Formula  Space group  Method  Cell volume [Å³]  Number of atoms in the cell
Mo1 O6 Sr2 Zn1  Fm-3m, no. 225  PBEsol  493.2  40
I1 K1  Fm-3m, no. 225  optB88-vdW  339.9  8